First-principles data

Q: What does RPA+ on r2SCAN's orbitals give for C diffusing interstitially in zinc-blende cadmium telluride (charge state 0, unpaired electrons: 2) (remark: If the spin changes on the way, to 0 unpaired electrons, the barrier in r2SCAN could be as low as 0.78 eV; If the spin changes on the way, to 0 unpaired electrons, the barrier in HSE06 could be as low as 0.80 eV; this method missed its lab check)?
A: The migration energy for three-dimensional diffusion is 0.98 eV.